First-principles data

- ordered W0.5Mo0.5Se2 (No. 35): r2SCAN+rVV10 shifted to the HSE06 gap refractive index at 589 nm for light polarized along a 4.68, index of refraction for b-polarized light (589 nm) 3.25, n_c(589 nm) 4.65